First-principles data

Calculations on cubic FeRh₁₂B₆ (Im3̄) with r2SCAN+SOC yield a m_orb(Fe) for M ∥ a of 0.054 Bohr magnetons and a m_orb(Rh) for M ∥ a of 0.014 Bohr magnetons.